DFT results

Formula	Symmetry	Theory	Result
La8NiRuRh2	P2/m	r²SCAN	energy above hull 43 meV/atom; cohesive energy 4.84 eV/atom; states at Fermi level 0.89 per eV per atom; unenhanced Sommerfeld coefficient 25.2 mJ/(mol K²); density 6.27 g/cm³
TlAg₂HfCl₈ (thallium silver hafnium chloride)	P1̄, No. 2	r2SCAN+rVV10	energy above hull 62 meV/atom; cohesive energy 3.51 eV/atom; states at Fermi level 0.17 per eV per atom; unenhanced Sommerfeld coefficient 4.9 mJ/(mol K²); density 4.71 g/cm³; formation energy with spin-orbit coupling -1.335 eV/atom